GaGeTe (R-3m)
functional: r2SCAN+rVV10
mean Bader effective charge Q_B of Ga: 0.56 e
mean Bader effective charge Q_B of Ge: -0.07 e
mean Bader effective charge Q_B of Te: -0.50 e

Nb2CoB2 (Cmmm)
functional: r²SCAN
mean Bader effective charge Q_B of Nb: 1.24 e
mean Bader effective charge Q_B of Co: -0.52 e
mean Bader effective charge Q_B of B: -0.98 e

ScZr2Ru5Si2 (P4/mbm)
functional: r²SCAN
mean Bader effective charge Q_B of Sc: 1.52 e
mean Bader effective charge Q_B of Zr: 1.72 e
mean Bader effective charge Q_B of Ru: -1.27 e
mean Bader effective charge Q_B of Si: 0.71 e

Na4MnPu3Se8 (R-3m)
functional: r2SCAN+rVV10
mean Bader effective charge Q_B of Na: 0.86 e
mean Bader effective charge Q_B of Mn: 1.22 e
mean Bader effective charge Q_B of Pu: 1.77 e
mean Bader effective charge Q_B of Se: -1.24 e

Li2ZrP2 (P-3m1)
functional: r²SCAN
mean Bader effective charge Q_B of Li: 0.86 e
mean Bader effective charge Q_B of Zr: 1.93 e
mean Bader effective charge Q_B of P: -1.82 e

Rh18Zn11B8 (P4/mbm)
functional: r²SCAN
mean Bader effective charge Q_B of Rh: -0.38 e
mean Bader effective charge Q_B of Zn: 0.53 e
mean Bader effective charge Q_B of B: 0.12 e

Ga2BiSb (I-42d)
functional: r2SCAN+rVV10
mean Bader effective charge Q_B of Ga: 0.32 e
mean Bader effective charge Q_B of Bi: -0.28 e
mean Bader effective charge Q_B of Sb: -0.36 e

AgAl4 (I4/m)
functional: r²SCAN
mean Bader effective charge Q_B of Ag: -1.06 e
mean Bader effective charge Q_B of Al: 0.26 e

CaTi2O4-type magnesium aluminium oxide
functional: r²SCAN
mean Bader effective charge Q_B of Mg: 1.77 e
mean Bader effective charge Q_B of Al: 2.59 e
mean Bader effective charge Q_B of O: -1.73 e

RaReO4 (I41/a)
functional: r²SCAN
mean Bader effective charge Q_B of Ra: 1.73 e
mean Bader effective charge Q_B of Re: 2.64 e
mean Bader effective charge Q_B of O: -1.09 e

Ni2In-type strontium dihydride
functional: r²SCAN
mean Bader effective charge Q_B of Sr: 1.48 e
mean Bader effective charge Q_B of H: -0.74 e

MgAg5 (Cmmm)
functional: r²SCAN
mean Bader effective charge Q_B of Mg: 1.57 e
mean Bader effective charge Q_B of Ag: -0.31 e

K3Ce2DySe6 (C2/m)
functional: r2SCAN+rVV10
mean Bader effective charge Q_B of K: 0.80 e
mean Bader effective charge Q_B of Ce: 1.81 e
mean Bader effective charge Q_B of Dy: 1.90 e
mean Bader effective charge Q_B of Se: -1.32 e

Co3TeO8 (P63mc)
functional: r2SCAN+U
mean Bader effective charge Q_B of Co: 1.57 e
mean Bader effective charge Q_B of Te: 3.35 e
mean Bader effective charge Q_B of O: -1.01 e

C6H16Cl2GeN8 (C2/c)
functional: r2SCAN+rVV10
mean Bader effective charge Q_B of Ge: 2.06 e
mean Bader effective charge Q_B of C: 0.27 e
mean Bader effective charge Q_B of N: -0.44 e
mean Bader effective charge Q_B of H: 0.07 e
mean Bader effective charge Q_B of Cl: -0.61 e

Na4UTe5 (I4/m)
functional: r2SCAN+rVV10
mean Bader effective charge Q_B of Na: 0.84 e
mean Bader effective charge Q_B of U: 1.78 e
mean Bader effective charge Q_B of Te: -1.03 e